DFT results

Formula & Space group & Case & Method & Result \\
\hline
LuZnPO & P4/nmm & - & r²SCAN & ρ_calc 7.60 g cm⁻³; energy above the convex hull of competing phases 47 meV per atom; crystal binding energy relative to isolated atoms 4.99 eV/atom \\
InLi3 & No. 225 & - & GGA-PBE & ρ_calc 3.06 g cm⁻³; energy above the convex hull of competing phases 3 meV per atom; crystal binding energy relative to isolated atoms 2.04 eV/atom; D(E_F) 0.40 per eV per atom \\
LaIrSb & P4/nmm & no spin & GGA-PBE & ρ_calc 10.24 g cm⁻³; crystal binding energy relative to isolated atoms 5.45 eV/atom; D(E_F) 1.30 per eV per atom \\
K3P & No. 225 & - & r²SCAN & ρ_calc 1.998 g cm⁻³; average nearest-neighbour interatomic distance 3.420 Å; lattice constant a 7.899 Å; mean P-site bond distance (CN = 8) 3.420 Å \\